With HSE06 with spin–orbit coupling, we obtain for CuInZrS3 (space group Cmcm) a undoped conductivity over relaxation time (600 K) of 0.00015 ×10¹⁸ per Ω m s and a undoped conductivity over relaxation time (900 K) of 0.011 ×10¹⁸ per Ω m s.

With MACE-MPA-0 (machine-learned potential), we obtain for orthorhombic CaScCuS₃ (space group No. 63) a formation energy of -1.6 eV per atom.

With r2SCAN, we obtain for rhombohedral La₂AlGaO₆ (space group No. 148) (remark: doubtful) a hole mass (harmonic mean over directions) of 1.639 m_e.

With r2SCAN, we obtain for cubic ScRuIrGa (space group No. 216) a plasma frequency of 4.87 eV, a rms Fermi velocity of 4.47 ×10⁵ m/s and a resistivity times mean free path of 9.94 ×10⁻¹⁶ Ω m².

Calculations on monoclinic CrNbO₄ (space group No. 12) with r2SCAN+U yield a field gradient Vzz (Cr) of 0.61 ×10²¹ V/m², a field gradient's asymmetry (Cr) of 0.94, a quadrupole coupling size (Cr) of 2.20 MHz, a highest NQR line (Cr) of 1.25 MHz, a field gradient Vzz (Nb) of 1.46 ×10²¹ V/m² and a field gradient's asymmetry (Nb) of 0.99.

Calculations on hexagonal YAgAs (space group No. 187) with PBEsol yield a bulk modulus of 92 GPa.

Calculations on Ga vacancy in SrGa2Ge2O8 (space group P21/c) (site 4e at 0.43 0.08 0.73, in the growth that favours it most) with r2SCAN with HSE06 band edges (remark: further charges may be stable) yield a formation energy with Fermi level in mid gap of 5.37 eV.

Calculations on a film of body-centered tetragonal In(001) on A15 Cr₃Si(100) with r2SCAN+rVV10 yield a work of separation of 2.46 J/m², a shortest distance across of 2.70 Å and a contact potential of -0.0771 eV.

Calculations on RuIr2 (space group I4/mmm) with HSE06 yield a theoretical band gap of 0.0 eV.

With r2SCAN, we obtain for hexagonal ZrBe₂ (space group No. 191) a formation energy of -0.2 eV per atom.

With r2SCAN+rVV10, we obtain for Ni(001) deposited on Sn-ended CaSnO₃(010) (remark: this method failed a lab check: a work of adhesion's change between two substrates) a work of separation of 2.36 J/m², a work of adhesion (at most twice the metal's surface energy) of 2.36 J/m² and a contact angle of 101 degrees.

Calculations on tetragonal CeBiNSe₂ (space group No. 129) with HSE06 yield a theoretical layer band gap of 1.19 eV.